We ran DFT-r2SCAN on tetragonal In₄C₂SSe (I4̄, tetragonal) and found that its cell volume V is 342.8 Å³ and its number of formula units Z is 2.